DFT results

orthorhombic InAl2P2As [Imm2] by HSE06 => unit-cell volume (Z = 2) 274.8 Å³, volume per atom 22.90 Å³
cubic Ta7W [Im-3m] by r2SCAN => unit-cell volume (Z = 2) 282.9 Å³
orthorhombic C3H7NO2Te [P212121] by rVV10 => unit-cell volume 587.8 Å³, number of formula units Z 4, volume per atom 10.50 Å³
cubic Al4PN3 [P-43m] by LDA => unit-cell volume 98.25 Å³, number of atoms in the cell 8
cubic caesium hexafluorohafnate (Cs2HfF6) [Fm-3m] by SevenNet-0 (machine-learned potential) => unit-cell volume 829.4 Å³, number of atoms in the cell 36
trigonal Eu2AtF3 [P-3m1] by r2SCAN+rVV10 => unit-cell volume 120.3 Å³, number of atoms in the cell 6
tetragonal K2MnBr4Cl2 [I4/mmm] by r2SCAN+U+rVV10 => unit-cell volume (18 atoms) 498.2 Å³
orthorhombic ordered Mg0.5Zn0.5Se [Pmc21] by MACE-MPA-0 (machine-learned potential) => unit-cell volume 204.1 Å³, number of atoms in the cell 8